DFT results

Calculations on SrTe (space group P63/mmc, no. 194) with r²SCAN+rVV10 yield a conduction-band effective mass of 0.41 m₀.
With DFT (r2SCAN), we obtain for Cu2P (space group Fm-3m, no. 225) an elastic tensor component C44 of 56.90 GPa, a Poisson's ratio (Voigt–Reuss–Hill average) of 0.332, a longitudinal acoustic velocity (polycrystalline average) of 5.481 km s⁻¹, a polycrystalline transverse sound velocity of 2.749 km s⁻¹ and an elastic-constant Debye temperature TD of 385.9 K.
Calculations on ordered ScIn0.75Al0.25 (space group P4/mmm, no. 123) with DFT (r2SCAN) yield a G of 44.5 GPa, an E-modulus of 111 GPa, a Poisson ratio (ν) of 0.25, a D_calc of 5.32 g/cm^3, a bulk modulus B of 74.2 GPa and an elastic anisotropy index Aᵁ of 0.90.
Calculations on Mg4AlSn (space group P4/mmm) with DFT (r2SCAN) yield a free-carrier plasma frequency of 4.41 eV, a vF,rms of 7.52 ×10⁵ m/s, a figure of merit ρ0λ of 20.3 ×10⁻¹⁶ Ω m², a lowest plasma frequency ωp of 4.10 eV, a max. plasma freq. of 4.56 eV and an electrical resistivity times electron mean free path (ρ·λ) for transport along the best axis of 19.4 ×10⁻¹⁶ Ω m².
Calculations on PtCs2H4 (space group P42/mnm, no. 136) with DFT (r2SCAN) yield a G of 5.1 GPa, an E-modulus of 13.6 GPa, a Poisson ratio (ν) of 0.33, a D_calc of 4.58 g/cm^3, a bulk modulus B of 13.6 GPa and an elastic anisotropy index Aᵁ of 0.29.
Calculations on InSb3Se6 (space group P21/m, no. 11) with r²SCAN+rVV10, without spin-orbit coupling, averaged at 300 K, over all directions yield a mean hole effective mass mh* of 0.45 m₀.
Calculations on Ti3GeO8 (space group C222, no. 21) with Boltzmann equation in the hybrid HSE06 yield a relative coherence contribution to the lattice thermal conductivity at 300 K (BTE, HSE06) of 6.69 %, a κ_lat anisotropy (most conductive over least conductive direction) at T = 300 K in HSE06 of 1.4, a lowest principal lattice thermal conductivity κ_lat at T = 300 K with the HSE06 hybrid functional of 9.39 W/m-K, a HSE06 average phonon linewidth-to-frequency ratio at 300 K of 2.5 % and an orientationally averaged κph at T = 300 K from the BTE with HSE06 force constants of 11.89 W/m-K.
Calculations on ScPt2Ge (space group Cmcm) with DFT (r2SCAN) yield a volume-normalized absorption cross section of a small nanosphere in water (400–700 nm) of 11 μm²/μm³ and a volume-normalized absorption cross section of a small nanosphere in water (700–1350 nm) of 5.2 μm²/μm³.
With vdW-DF-C09, we obtain for NiVPt2Ge2 (space group P-4m2, no. 115) a net magnetization of 0.27 Bohr magnetons per atom.
With r²SCAN+rVV10, we obtain for Sn2ZnCdAs4 (space group I-4, no. 82) an average volume of cadmium atoms by Bader partitioning of 22.9 Å3, an average volume of zinc atoms by Bader partitioning of 16.3 Å3, an average volume of tin atoms by Bader partitioning of 24.9 Å3 and an average volume of arsenic atoms by Bader partitioning of 30.6 Å3.
With r²SCAN+rVV10 with HSE06 band edges, we obtain for a vacant Se site in Al2Se3 (space group Cc, no. 9) (site 4a at 0.14 0.42 0.36, in the growth that favours it most) a formation energy (charge 0, Fermi level at VBM) of 0.83 eV, a formation energy (charge -1, Fermi level at VBM) of 3.71 eV and a formation energy (charge -2, Fermi level at VBM) of 6.20 eV.
Calculations on a Ni-for-Mg substitution in CuMgAs (space group P4/nmm, no. 129) (in the growth that favours it most) with r²SCAN with HSE06 band edges yield a formation energy (charge +1, Fermi level at VBM) of 2.10 eV, a formation energy (charge 0, Fermi level at VBM) of 1.40 eV, a formation energy (charge -1, Fermi level at VBM) of 1.50 eV and a formation energy (charge -2, Fermi level at VBM) of 1.60 eV.
With hybrid DFT (HSE06), we obtain for AgMnP2Se6 (space group C2) a calculated energy band gap of 0.00 eV.
Calculations on Co3Fe (space group I4/mmm, no. 139) with PET-OMat-S (machine-learned potential) yield a Hill shear modulus of 76.88 GPa, a VRH Young's modulus of 202.3 GPa, an elastic tensor component C11 of 235.8 GPa, an elastic tensor component C12 of 160.5 GPa, an elastic tensor component C13 of 154.7 GPa and an elastic tensor component C33 of 237.4 GPa.
With DFT (r2SCAN), we obtain for Al20V2Th (space group Fd-3m, no. 227) a free-carrier plasma frequency of 2.93 eV, a vF,rms of 3.85 ×10⁵ m/s and a figure of merit ρ0λ of 24.9 ×10⁻¹⁶ Ω m².
Calculations on Xe (space group P63/mmc, no. 194) (at 3 GPa) with SevenNet-l3i5+D3(BJ) (machine-learned potential) (remark: without LO-TO splitting) yield a highest Γ-point phonon frequency of 73 cm-1.
Calculations on a Ge antisite on the Cd site in Cd2Ge2As3P (space group C2, no. 5) (in the growth that favours it most) with r²SCAN+rVV10 with HSE06 band edges (remark: further charges may be stable) yield a formation energy (charge +2, Fermi level at VBM) of 0.28 eV, a formation energy (charge +1, Fermi level at VBM) of 0.82 eV and a formation energy (charge 0, Fermi level at VBM) of 1.50 eV.
Calculations on a random solid solution of GdFe0.75Ti0.25O3 (space group Pnma, no. 62) with hybrid DFT (HSE06) yield a calculated energy band gap of 1.58 eV.
With DFT (r2SCAN), we obtain for ReFePt2 (space group I4/mmm) a volume of 14.2 A^3/atom.
Calculations on AuSbAs (space group P213, no. 198) (at 4 GPa) with hybrid DFT (HSE06) yield a volume of 21.7 A^3/atom.
With DFT (r2SCAN), we obtain for the Mössbauer signal from 99Ru nuclei in IrRu4Nb4 (space group I4/mmm, no. 139) a Ru Mössbauer isomer shift with respect to ruthenium metal of 0.01 mm/s, an e²qQ for Ru of -0.21 mm/s, a Ru-site Vzz of -2.73 ×10²¹ V/m² and a quadrupole asymmetry parameter for ruthenium of 0.71.
Calculations on a Si-for-N substitution in Sc2C3N6 (space group R-3c, no. 167) with r²SCAN with HSE06 band edges (remark: further charges may be stable) yield a (3+/+) transition level above the valence band of 2.30 eV, a (3+/+) transition level below the conduction band of 2.37 eV, a (+/0) donor level above the valence band of 2.63 eV, a (+/0) donor level below the conduction band of 2.04 eV, a (0/-) acceptor level above the valence band of 2.92 eV and a (0/-) acceptor level below the conduction band of 1.75 eV.
With r²SCAN+rVV10, we obtain for V2F9 (space group P21/c, no. 14) a formation enthalpy of -3.02 eV per atom.
Calculations on AgSO4 (space group Pnma, no. 62) with DFT (r2SCAN) yield an Ag 4d electron count per atom (filled states) of 9.4, a DOS-weighted average of E − E_VBM over occupied Ag 4d states of -2.52 eV, a S 3p electron count per atom (filled states) of 1.2, a DOS-weighted average of E − E_VBM over occupied S 3p states of -6.63 eV, an O 2p electron count per atom (filled states) of 4.9 and a DOS-weighted average of E − E_VBM over occupied O 2p states of -3.56 eV.